Computed values

[DFT-r2SCAN] Li₇Nb₈O₂₄ (P1): ∂Eg/∂p = -19.5 meV/GPa, calculated volume deformation potential of the band gap aV = 2.10 eV, B = 108 GPa
[DFT-r2SCAN] ordered Mg₀.₇₅Zn₀.₂₅Se (P4̄3m): D_calc = 3.71 g/cc, decomposition energy (negative if stable) = 16 meV/atom, crystal binding energy relative to isolated atoms = 3.39 eV atom⁻¹
[DFT-r2SCAN] Y₂NiGa₂ (C2/m): shortest Ni–Ga distance = 2.41 Å, shortest Y–Ga distance = 2.98 Å
[r2SCAN+rVV10] Sr₃As₂O (Pbam): m*h,b = 0.36 mₑ, a-axis hole effective mass = 0.71 mₑ, mh* along c = 2.9 mₑ